1. CaSiO3 [P2_1/m]: r2SCAN meta-GGA electron effective mass 0.50 m_0
2. PtIrZrSc [F-43m]: r2SCAN meta-GGA (remark: metallic, and in good metals electrons carry most of the heat) Pugh's ratio B/G 5.42, longitudinal wave speed cL 4.21 km/s, transverse sound velocity 1.62 km/s, average sound velocity 1.84 km/s, Debye temperature θD 209 K, minimum phonon thermal conductivity 0.61 W/m·K
3. SrHOBr [P63mc]: GGA-PBEsol atomic volume 19.5 Å³/atom
4. amorphous Fe34Co28P24Si14: r2SCAN meta-GGA (remark: a learned potential made the glass; this method failed its lab check) κ_lat at T = 300 K 0.79 W/m·K